Simulation summary

Task: estimate the DFT (PBEsol) result for Zr2TiO4 (zirconium titanium oxide) [Fmmm].
Answer: conventional cell volume 322.5 Å³ and number of atoms in the cell 28

Q: What does MACE-MPA-0 (machine-learned potential) give for VTiO4 (vanadium titanium oxide) [Cmmm]?
A: The unit-cell volume (Z = 2) is 127.0 Å³.

Q: What does MACE-MPA-0 (machine-learned potential) give for BaSrRu2O6 [P4/mmm]?
A: The cell volume V is 130.0 Å³ and the number of formula units Z is 1.

Q: What does DFT (PBEsol) give for Cs2SrOsO6 (cesium strontium osmium oxide) [Fm-3m]?
A: The cell volume V (Z = 4) is 659.7 Å³.